We ran HSE12 on MgScAu2 (P63/mmc) (remark: doubtful: it includes the strain energy of another functional's geometry) and found that its energy difference ΔE with respect to the Fm-3m phase is 29.79 meV per atom.